First-principles data

AgC₄N₃ (silver tricyanomethanide) [#46] by r2SCAN+rVV10 shifted to the HSE06 gap -> refractive index at long wavelengths 1.88, electronic permittivity 3.54, refractive index at 589 nm 1.93, birefringence at long wavelengths 0.358, birefringence at 589 nm 0.396, Abbe number 23